Computed values

Formula  Symmetry  Method  Result
C10H22Cl2CuN2  C2  r2SCAN+rVV10  mean Bader charge (N) -1.06 e; mean Bader charge (H) 0.04 e; mean Bader charge (Cu) 0.95 e; mean Bader charge (C) 0.17 e; mean Bader charge (Cl) -0.66 e
Ba3Ho4O9  R32  DFT (r2SCAN)  mean Bader charge (Ba) 1.53 e; mean Bader charge (Ho) 2.12 e; mean Bader charge (O) -1.45 e
La3IrSi3  C2/m  DFT (r2SCAN)  mean Bader charge (La) 1.32 e; mean Bader charge (Ir) -1.89 e; mean Bader charge (Si) -0.69 e
KBa3NpS6  R-3c  r2SCAN+rVV10  mean Bader charge (K) 0.79 e; mean Bader charge (Ba) 1.50 e; mean Bader charge (Np) 2.00 e; mean Bader charge (S) -1.21 e
Ba2Zn3Al5  Ibam  DFT (r2SCAN)  mean Bader charge (Ba) 1.16 e; mean Bader charge (Zn) -0.94 e; mean Bader charge (Al) 0.10 e
BaAg2Al5  Immm  DFT (r2SCAN)  mean Bader charge (Ba) 1.18 e; mean Bader charge (Ag) -2.07 e; mean Bader charge (Al) 0.59 e
BaLaAgTeSe2  Cmcm  r2SCAN+rVV10  mean Bader charge (Ag) 0.04 e; mean Bader charge (Ba) 1.46 e; mean Bader charge (La) 1.81 e; mean Bader charge (Te) -0.97 e; mean Bader charge (Se) -1.17 e
AgNiF3  R-3c  r2SCAN+U  mean Bader charge (Ag) 0.80 e; mean Bader charge (Ni) 1.50 e; mean Bader charge (F) -0.77 e
C4H12Cl3N4O2Rh  P-1  r2SCAN+rVV10  mean Bader charge (Rh) 1.18 e; mean Bader charge (C) 0.66 e; mean Bader charge (O) -0.81 e; mean Bader charge (N) -0.94 e; mean Bader charge (H) 0.28 e; mean Bader charge (Cl) -0.62 e
USe2Cl  Cmcm  r2SCAN+rVV10  mean Bader charge (U) 2.04 e; mean Bader charge (Se) -0.72 e; mean Bader charge (Cl) -0.61 e
CsSb2F7  C2/c  DFT (r2SCAN)  mean Bader charge (Cs) 0.95 e; mean Bader charge (Sb) 2.23 e; mean Bader charge (F) -0.77 e
TlTaCl6  C2/c  r2SCAN+rVV10  mean Bader charge (Tl) 0.83 e; mean Bader charge (Ta) 2.61 e; mean Bader charge (Cl) -0.57 e
Mn2OF3  Pnma  r2SCAN+U  mean Bader charge (Mn) 1.79 e; mean Bader charge (O) -1.19 e; mean Bader charge (F) -0.80 e
Bi4O7  P-1  DFT (r2SCAN)  mean Bader charge (Bi) 2.13 e; mean Bader charge (O) -1.22 e
Y3CoGa5  P-62m  DFT (r2SCAN)  mean Bader charge (Y) 1.57 e; mean Bader charge (Co) -0.86 e; mean Bader charge (Ga) -0.77 e
C2H4AlCl4Cu  Pna2_1  r2SCAN+rVV10  mean Bader charge (Cu) 0.68 e; mean Bader charge (Al) 2.46 e; mean Bader charge (C) -0.17 e; mean Bader charge (H) 0.09 e; mean Bader charge (Cl) -0.79 e